r²SCAN+rVV10 predicts that the (0001) rhombohedral Ga₂La₂Te surface (R3̄m) (terminated by half a plane of Te, with La beneath) has a work function of 4.64 eV.

r²SCAN+rVV10 predicts that the (103) tetragonal Bi₄Ca₁₀O₃ surface (I4/mmm) (CaO-terminated, with Ca and Ca beneath) has a work function of 2.72 eV.

r²SCAN+rVV10 gives the (011) orthorhombic SrS₃ surface (Aea2) (S-terminated, with 2 S beneath) a work function of 4.72 eV.

r²SCAN+D3(BJ) predicts that the (112̄0) hexagonal SnAgNb₄C₂ surface (P6̄m2) (4.8 Å thick) has a work function of 3.95 eV.